Computed values

1. As2 Cs1 Ge6 La3 Ni8 (space group P4/mmm): r²SCAN unit cell volume (Z = 1) 377.8 Å³, volume per atom 18.89 Å³
2. MgSnZnSe3 (space group P3m1): TM (remark: doubtful: the cell isn't fully relaxed) unit cell volume (6 atoms) 129.9 Å³
3. Ir2 O6 Y1 (space group C2/m): r²SCAN unit cell volume 445.3 Å³, number of atoms in the cell 36, volume per atom 12.37 Å³
4. Nb1 O4 Zr1 (space group P-4m2): MACE-MPA-0 (machine-learned potential) unit cell volume 67.84 Å³, number of atoms in the cell 6
5. Ag1 Au2 In2 Pd1 (space group P3m1): MACE-MPA-0 (machine-learned potential) unit cell volume 112.2 Å³, number of atoms in the cell 6, volume per atom 18.70 Å³
6. Al2 Bi1 O6 Sc1 (space group R32): MACE-MPA-0 (machine-learned potential) unit cell volume (hexagonal axes) 314.2 Å³, number of formula units Z 3
7. Au1 Hf1 In1 Zn1 (space group F-43m): GGA-PBEsol unit cell volume 292.1 Å³, number of atoms in the cell 16
8. Co3 Ru1 Sn6 Zr6 (space group P-6): GGA-PBEsol unit cell volume 301.0 Å³, number of atoms in the cell 16
9. Ag2 Ce1 Mg1 (space group Fm-3m): GGA-PBE unit cell volume 367.7 Å³, number of formula units Z 4, volume per atom 22.98 Å³
10. Ac2 Al1 O6 V1 (space group I4/mmm): HSE unit cell volume (20 atoms) 238.0 Å³, volume per atom 11.90 Å³
11. ordered AgCl0.5Br0.5 (space group Fd-3m): PET-MAD-S 1.6 (machine-learned potential) unit cell volume 1460 Å³, number of atoms in the cell 64, volume per atom 22.81 Å³
12. Ga1 Mg6 Zn1 (space group I4/mmm): OFR2 unit cell volume 316.1 Å³, number of atoms in the cell 16
13. Mg2 O6 Sc1 Ta1 (space group Pmm2): SevenNet-0 (machine-learned potential) unit cell volume 152.3 Å³, number of formula units Z 1, volume per atom 15.23 Å³
14. ordered Hf0.5Zr0.5N (space group P4/mmm): GGA-PBEsol unit cell volume (4 atoms) 46.25 Å³
15. Al2 B3 In1 P3 Sb3 (space group P31m): BEEF-vdW unit cell volume (12 atoms) 248.5 Å³
16. Co4 Ga3 Mn1 (space group Pmmm): r²SCAN unit cell volume (Z = 1) 93.92 Å³
17. Lu2 O2 S1 (space group P-3m1): r²SCAN unit cell volume 77.50 Å³, number of atoms in the cell 5
18. B1 N4 Sc2 Y1 (space group I4/mmm): r²SCAN unit cell volume 185.1 Å³, number of atoms in the cell 16
19. Zr4InC2Sb (space group P-6m2): r²SCAN unit cell volume (8 atoms) 145.8 Å³
20. Ge12 Pb3 Sn1 (space group Pm): r²SCAN unit cell volume (16 atoms) 428.1 Å³
21. Br6 Lu1 Rb1 Zn1 (space group P312): PET-OMAD-S (machine-learned potential) unit cell volume (9 atoms) 309.8 Å³
22. Cu1 Ga2 Sc1 (space group Cmcm): r²SCAN+SOC unit cell volume (16 atoms) 253.8 Å³
23. LiBeSb (space group P63mc): r²SCAN+rVV10 unit cell volume (6 atoms) 100.7 Å³
24. Bi1 Nb1 Se6 Sr2 (space group P4/mmm): GGA-PBE unit cell volume 305.1 Å³, number of formula units Z 1, volume per atom 30.51 Å³